Computed values

Cu$_2$O grown at 450 °C (anion share 1) with Na at a doping level of 10^17.5 cm⁻³
functional: r2SCAN
remark: an upper limit
log₁₀(compensating charge density/cm⁻³): 12

CuAgTl$_2$S$_2$ [P2$_1$/c]
functional: r²SCAN
remark: without LO-TO splitting
highest Γ-point phonon frequency: 387 cm-1

Ni$_2$ScLu$_2$ [R$\bar{3}$]
functional: r²SCAN
crystallographic density D$_x$: 8.66 g cm⁻³
formation energy with respect to competing phases: 16 meV/atom
cohesive energy per atom: 4.76 eV/atom
D(E$_F$): 0.94 per eV per atom

NaSbO2 [P21]
functional: HSE06
formation energy: -1.5 eV/atom